{"compound": "EuGe3", "space_group": "P63/mmc", "method": "r2SCAN meta-GGA", "u_rms,∥c(Eu, 298 K) [Å]": 0.151, "root-mean-square displacement of europium perpendicular to the c axis at 298 K [Å]": 0.096, "u_rms,∥c(Ge, 298 K) [Å]": 0.118, "root-mean-square displacement of germanium perpendicular to the c axis at 298 K [Å]": 0.101}
{"compound": "HgTlAsS3", "space_group": "Cmce", "method": "r2SCAN+rVV10", "u_rms(As) along a at 298 K [Å]": 0.145, "RMS atomic displacement (As, b axis, 298 K) [Å]": 0.131, "u_rms,∥c(As, 298 K) [Å]": 0.125, "u_rms(S) along a at 298 K [Å]": 0.132, "RMS atomic displacement (S, b axis, 298 K) [Å]": 0.152, "u_rms,∥c(S, 298 K) [Å]": 0.134}
{"compound": "Na2S2O6·2H2O", "space_group": "Pnma", "method": "r2SCAN meta-GGA", "u_rms(S) along a at 298 K [Å]": 0.111, "RMS atomic displacement (S, b axis, 298 K) [Å]": 0.116, "u_rms,∥c(S, 298 K) [Å]": 0.107, "u_rms(O) along a at 298 K [Å]": 0.152, "RMS atomic displacement (O, b axis, 298 K) [Å]": 0.148, "u_rms,∥c(O, 298 K) [Å]": 0.136}
{"compound": "Tl2SiS3", "space_group": "P-1", "method": "r2SCAN+rVV10", "u_rms(Tl) along a at 298 K [Å]": 0.204, "RMS atomic displacement (Tl, b axis, 298 K) [Å]": 0.187, "u_rms,∥c(Tl, 298 K) [Å]": 0.180, "u_rms(Si) along a at 298 K [Å]": 0.149, "RMS atomic displacement (Si, b axis, 298 K) [Å]": 0.131, "u_rms,∥c(Si, 298 K) [Å]": 0.123}
{"compound": "In3Ru", "space_group": "P42/mnm", "method": "r2SCAN meta-GGA", "u_rms,∥c(Ru, 298 K) [Å]": 0.068, "root-mean-square displacement of ruthenium perpendicular to the c axis at 298 K [Å]": 0.063, "u_rms,∥c(In, 298 K) [Å]": 0.098, "root-mean-square displacement of indium perpendicular to the c axis at 298 K [Å]": 0.092}
{"compound": "RuLi4H6", "space_group": "R-3c", "method": "r2SCAN meta-GGA", "u_rms,∥c(Li, 298 K) [Å]": 0.157, "root-mean-square displacement of lithium perpendicular to the c axis at 298 K [Å]": 0.151, "u_rms,∥c(Ru, 298 K) [Å]": 0.094, "root-mean-square displacement of ruthenium perpendicular to the c axis at 298 K [Å]": 0.084, "u_rms,∥c(H, 298 K) [Å]": 0.171, "root-mean-square displacement of hydrogen perpendicular to the c axis at 298 K [Å]": 0.171}
{"compound": "IrTi3Sr4O12", "space_group": "P4/m", "method": "r2SCAN meta-GGA", "u_rms,∥c(O, 298 K) [Å]": 0.089, "root-mean-square displacement of oxygen perpendicular to the c axis at 298 K [Å]": 0.086}
{"compound": "RuAsP", "space_group": "P2/m", "method": "r2SCAN meta-GGA", "u_rms(P) along a at 298 K [Å]": 0.057, "RMS atomic displacement (P, b axis, 298 K) [Å]": 0.065, "u_rms,∥c(P, 298 K) [Å]": 0.060}